First-principles data

Within r2SCAN, triclinic Cu$_4$O$_{12}$P$_3$ (space group #2) is found to have a valence-band separation E$_{v1}$ − E$_{v2}$ within the VBM spin channel of 0.00 eV.
trigonal AsClSe (space group #156) was studied in PET-OMat-S+D3(BJ) (machine-learned potential), where its softest optical mode frequency at q = 0 (negative if unstable) equals 108.5 cm⁻¹.
Pt9Zn2Sb (space group P4/mmm) was studied in r2SCAN, where its absorption cross section per particle volume (C$_{abs}$/V) for a small sphere immersed in water, 400 to 700 nm equals 10 μm²/μm³ and its absorption cross section per particle volume (C$_{abs}$/V) for a small sphere immersed in water, 700 to 1350 nm equals 2.9 μm²/μm³.
Within r2SCAN, the (210) face of orthorhombic Be$_3$Se$_4$Zn (space group #31) is found to have a specific surface energy of 0.46 J m-2.
Within r²SCAN+rVV10, the P2$_1$/m zirconium tritelluride (001)/P$\bar{3}$m1 tantalum hemicarbide (01$\bar{1}$1) interface is found to have a work of separation (WoS) of 1.48 J m-2, a minimum atom–atom distance between film and substrate of 2.81 Å and a contact potential of 0.39 eV.
Within r²SCAN+rVV10, monoclinic Br$_4$CeILi (space group #12) is found to have an atomic volume of 34.7 Å^3/atom.
Within r²SCAN+SOC, CB electrons in monoclinic Ba$_2$LaO$_6$Ta (space group #12) is found to have a Seebeck coefficient (1e+18 cm⁻³ doping, 300 K) of -590 uV/K, a Seebeck coefficient (1e+19 cm⁻³ doping, 300 K) of -392 uV/K, a Seebeck coefficient (1e+20 cm⁻³ doping, 300 K) of -200 uV/K and a Seebeck coefficient (1e+21 cm⁻³ doping, 300 K) of -73 uV/K.
monoclinic InSSb (space group #12) (T = 300 K) was studied in r²SCAN+rVV10, where its median speed of heat-carrying phonons along the highest-κ direction equals 1.4 km/s and its median heat-carrier lifetime in the most thermally conductive direction equals 24 ps.
Within r2SCAN, orthorhombic Ca$_3$Pd$_4$Sb$_4$ (space group #71) is found to have a density of states at the Fermi energy of 0.37 per eV per atom.
orthorhombic BiF$_5$N$_2$ (space group #71) was studied in r²SCAN+rVV10, where its max. phonon frequency equals 2414 cm⁻¹, its mean vibrational frequency equals 311 cm⁻¹, its Debye temperature θ$_D$ from the average phonon frequency equals 597 K, its widest gap in the phonon density of states equals 1784 cm⁻¹, its zero-point energy equals 57.9 meV/atom and its constant-volume specific heat (Cv, 298 K) equals 0.504 J g⁻¹ K⁻¹.
tetragonal Fe$_3$MnNi$_{12}$ (space group #123) (keeping the MnPd$_3$Ni$_{12}$ lattice) was studied in r2SCAN, where its density of states N(E) averaged over approximately E$_F$ ± 0.4 eV equals 0.562 states/eV per atom, its DOS spin polarization near E$_F$ equals -47.45 %, its G$_{VRH}$ equals 89.99 GPa, its isotropic Young's modulus in the Voigt–Reuss–Hill (VRH) scheme equals 225.6 GPa, its elastic stiffness coefficient c$_{11}$ equals 228.1 GPa and its elastic stiffness coefficient c$_{12}$ equals 115.8 GPa.
Within r2SCAN, rhombohedral Ba$_3$NaNbO$_6$ (space group #167) is found to have an atomic volume of 16.6 Å^3/atom.
trigonal MoTa$_3$Zn$_8$ (space group #156) was studied in r2SCAN, where its average QTAIM charge of Ta equals 0.71 e, its average QTAIM charge of Mo equals 0.05 e and its average QTAIM charge of Zn equals -0.27 e.
Within r2SCAN, monoclinic C$_2$Fe$_{17}$Sc$_2$ (space group #12) is found to have a PDOS(E$_F$) of scandium 3d orbitals per eV per atom of Sc of 0.43, a PDOS(E$_F$) of iron 3d orbitals per eV per atom of Fe of 0.32 and a PDOS(E$_F$) of carbon 2p orbitals per eV per atom of C of 0.45.
Within PET-MAD-S 1.6 (machine-learned potential), tetragonal Ca$_2$P$_3$Pd$_2$Pt$_2$ (space group #119) is found to have a K$_0$ of 117 GPa.
monoclinic BHf$_4$Se$_5$ (space group #12) was studied in r2SCAN, where its DOS at E$_F$ with SOC equals 0.25 per eV per atom.